{"formula": "AgSn2Sb", "sg": "No. 166", "xc": "DFT (PBEsol)", "unit cell volume (hexagonal axes) [Å³]": 304.4, "number of atoms in the cell": 12}
{"formula": "CoPO4", "sg": "Pnma", "xc": "r2SCAN+U", "unit cell volume (24 atoms) [Å³]": 267.8}
{"formula": "YPtGa3", "sg": "Pnma", "xc": "r2SCAN meta-GGA", "unit cell volume [Å³]": 373.6, "number of formula units Z": 4}
{"formula": "Sc2SSe2", "sg": "No. 166", "xc": "DFT-LDA", "unit cell volume (hexagonal axes) [Å³]": 320.1, "number of formula units Z": 3}
{"formula": "Ni2AgAl3", "sg": "No. 10", "xc": "HSE06 hybrid DFT", "unit cell volume (6 atoms) [Å³]": 79.29}
{"formula": "Ca2In2O5", "sg": "No. 25", "xc": "SevenNet-l3i5 (machine-learned potential)", "unit cell volume (9 atoms) [Å³]": 144.9}
{"formula": "MgAl4HfN6", "sg": "No. 8", "xc": "PET-OMAD-S (machine-learned potential)", "unit cell volume (Z = 2) [Å³]": 274.4}
{"formula": "TcI3", "sg": "No. 59", "xc": "r2SCAN meta-GGA", "unit cell volume [Å³]": 592.0, "number of formula units Z": 4}
{"formula": "MgScTa", "sg": "P3m1", "xc": "HSE06 hybrid DFT", "unit cell volume [Å³]": 63.22, "number of atoms in the cell": 3, "volume per atom [Å³]": 21.07}
{"formula": "WSTe", "sg": "P-6m2", "xc": "r2SCAN+rVV10", "unit cell volume [Å³]": 129.1, "number of formula units Z": 2, "volume per atom [Å³]": 21.52}
{"formula": "Pb2InNbO6", "sg": "No. 225", "xc": "r2SCAN meta-GGA", "unit cell volume (40 atoms) [Å³]": 553.4, "volume per atom [Å³]": 13.84}
{"formula": "Cd(C2H6OS)2(SCN)2", "sg": "No. 2", "xc": "r2SCAN+rVV10", "unit cell volume [Å³]": 322.1, "number of formula units Z": 1}
{"formula": "Li4FeCo3O8", "sg": "No. 166", "xc": "DFT (PBE)", "unit cell volume (hexagonal axes) [Å³]": 395.8, "number of atoms in the cell": 48}
{"formula": "KNaLaNbO5", "sg": "No. 129", "xc": "r2SCAN meta-GGA", "unit cell volume (18 atoms) [Å³]": 277.7, "volume per atom [Å³]": 15.43}
{"formula": "MnPtSb", "sg": "No. 216", "xc": "DFT (PBE)", "unit cell volume (Z = 4) [Å³]": 241.7}
{"formula": "GaPbBi2", "sg": "No. 225", "xc": "rMS-RPBEl", "unit cell volume (16 atoms) [Å³]": 454.0}
{"formula": "LiCu3TiTe4", "sg": "No. 215", "xc": "WC", "unit cell volume (Z = 1) [Å³]": 218.1}
{"formula": "Mg2Cd3Se5", "sg": "I-4m2", "xc": "OFR2", "unit cell volume [Å³]": 543.1, "number of formula units Z": 2}
{"formula": "Ba2NiUO6", "sg": "Fm-3m", "xc": "r2SCAN+U", "unit cell volume (40 atoms) [Å³]": 582.4}
{"formula": "Sr2PdZn4Ga3", "sg": "No. 115", "xc": "r2SCAN meta-GGA", "unit cell volume [Å³]": 200.4, "number of formula units Z": 1, "volume per atom [Å³]": 20.04}
{"formula": "RaSrCo2O6", "sg": "No. 38", "xc": "r2SCAN+U", "unit cell volume (20 atoms) [Å³]": 261.6}
{"formula": "Ti4MoPd", "sg": "No. 123", "xc": "EAM (force field)", "unit cell volume (Z = 1) [Å³]": 101.8}
{"formula": "α-Ta", "xc": "SCAN", "unit cell volume [Å³]": 35.11, "number of atoms in the cell": 2}
{"formula": "TaIn", "sg": "No. 198", "xc": "r2SCAN meta-GGA", "unit cell volume [Å³]": 159.8, "number of formula units Z": 4}